## ScMn₆Ge₆ (space group P6/mmm, No. 191)
RPBE results
remark: other calculations of this phase find no net moment
magnetic moment per formula unit: 11.66 μB